Cu$_5$Ti [Cmmm] by HISS → density of states within about 0.2 eV of the Fermi level 0.381 states/eV per atom
NiPtCo$_3$Fe$_5$ [P4mm], -1% uniaxial strain along [110] by DFT-PBEsol → density of states within about 0.2 eV of the Fermi level 0.864 states/eV per atom, spin polarisation near the Fermi level -59.89 %, largest spin moment on one atom 2.712 μB, energy relative to the unstrained cell 0.590 meV/atom, uniaxial stress, positive in tension -1.683 GPa
6H-CrBaO$_3$ by r2SCAN+U → spin polarisation at Fermi level -100 %
ZnIrCu$_2$ [P4/mmm] by AM05 (remark: doubtful: it includes the strain energy of another functional's geometry) → formation energy -0.07 eV per atom
FeAl2I8 [C2/m] by r2SCAN+U+rVV10 → net magnetic moment 0.00 μB per atom
CsCl-type TlBr [Pm-3m] by r2SCAN + spin-orbit coupling → valence spin splitting 0.00 meV, valence spin splitting coefficient α 0.00 eV Å, conduction spin splitting 0.00 meV, conduction spin splitting coefficient α 0.00 eV Å
a-Sc$_{0.7}$B$_{0.3}$O$_{1.5}$ gate dielectric on 4H-SiC by dielectric-dependent PBE0 (remark: a learned potential made the glass) → calculated insulator gap 6.705 eV
Mg5CdS6 [C2/m] by DFT-r2SCAN → formation energy -1.51 eV per atom
InNaSe$_2$ (11-20) [R-3m], 4.0 Å film by DFT-PBEsol → surface electron affinity 3.39 eV
InGa3AlSb5 [R3m] by r2SCAN+rVV10+SOC → volume 29.8 Å³ per atom
ordered Mg$_{0.25}$Hg$_{0.5}$Cd$_{0.25}$Se (110) [I-42m], top layer Hg$_2$Se$_2$, then MgCdSe$_2$, from the bulk band edges by DFT-HSE06 → surface electron affinity 5.21 eV
La3AsO3 [R-3] by DFT-r2SCAN → shear modulus 39.1 GPa, Young's modulus 101 GPa, Poisson ratio 0.30, density 5.71 g/cm³, hydrostatic bulk modulus 82.6 GPa, universal anisotropy index 0.27